DFT results

Q: What does PET-OMat-S (machine-learned potential) give for HfFe$_4$Ag (F$\bar{4}$3m)?
A: The unit cell volume (Z = 4) is 329.3 Å³.

Q: What does SevenNet-0 (machine-learned potential) give for BaCrSb$_2$ (I4/mmm)?
A: The cell volume (Z = 4) is 480.9 Å³.

Q: What does r²SCAN+rVV10+SOC give for CdPb$_3$S$_3$Se (R3m)?
A: The unit cell volume (hexagonal axes, 24 atoms) is 601.7 Å³.

Q: What does LDA give for AuBe (P213)?
A: The unit cell volume is 99.11 Å³, the number of formula units Z is 4 and the volume per atom is 12.39 Å³.

Task: estimate the PET-OMAD-S (machine-learned potential) result for GeSnPCl (R3m).
Answer: unit-cell volume (hexagonal axes) 272.6 Å³, number of atoms in the cell 12 and volume per atom 22.72 Å³

Task: estimate the r2SCAN result for Y$_3$Se$_2$S (Immm).
Answer: volume of the unit cell (Z = 2) 275.8 Å³

Task: estimate the BEEF-vdW result for silver thioarsenate (I$\bar{4}$2m).
Answer: unit-cell volume 385.9 Å³ and number of atoms in the cell 16

Q: What does rev-vdW-DF2 give for InSCl (R-3m)?
A: The cell volume V (hexagonal axes, 18 atoms) is 446.2 Å³ and the volume per atom is 24.79 Å³.